Simulation summary

tetragonal FeNa4O4 (I-4, tetragonal) by DFT-r2SCAN → cell volume V (18 atoms) 256.0 Å³
monoclinic Lu2Y2S3O3 (C2, monoclinic) by MACE-MPA-0 (machine-learned potential) → cell volume V 402.6 Å³, number of atoms in the cell 20
CsLaO2 (P63/mmc) by r2SCANh → cell volume V (Z = 2) 168.4 Å³, volume per atom 21.05 Å³
monoclinic Ca5B3O9F (Cm, monoclinic) by DFT-r2SCAN → cell volume V (36 atoms) 452.2 Å³
Er2Ru3AuSn2 (P-4m2) by DFT-PBEsol → cell volume V 142.4 Å³, number of formula units Z 1
orthorhombic TiP2S7 (Fdd2, orthorhombic) by DFT-r2SCAN → cell volume V 2574 Å³, number of formula units Z 8, volume per atom 32.17 Å³
hexagonal Pd2B (P63/mmc, hexagonal) by SCAN → cell volume V 73.77 Å³, number of formula units Z 2
cubic SnRhZrLi (F-43m, cubic) by DFT-HSE06 → cell volume V 263.9 Å³, number of atoms in the cell 16, volume per atom 16.49 Å³
tetragonal Ni4CoSi10 (I4/m, tetragonal) by DFT-PBEsol → cell volume V (30 atoms) 385.0 Å³, volume per atom 12.83 Å³
hexagonal CuLi2AgS2 (P-6m2, hexagonal) by DFT-PBE → cell volume V 100.8 Å³, number of atoms in the cell 6
CdHgZn2Se4 (Pm) by MACE-MPA-0+D3(BJ) (machine-learned potential) → cell volume V 206.8 Å³, number of atoms in the cell 8
rhombohedral GaZn8Ca2Sr (R-3m, rhombohedral) by DFT-HSE06 → cell volume V (hexagonal axes) 713.7 Å³, number of atoms in the cell 36, volume per atom 19.82 Å³